orthorhombic ScNiGe (space group #62) | DFT (r2SCAN) | mean formation energy of a set of vacancies 2.01 eV